Calculated properties

According to r²SCAN+U, CoSn(BO3)2 (space group R-3, no. 148) has a vibrational free energy (50 K) of 100 meV/atom, a vibrational free energy (100 K) of 100 meV/atom, a vibrational free energy (200 K) of 94 meV/atom, a vibrational free energy (298 K) of 83 meV/atom, a vibrational free energy (600 K) of 18 meV/atom and a vibrational free energy (1000 K) of -118 meV/atom.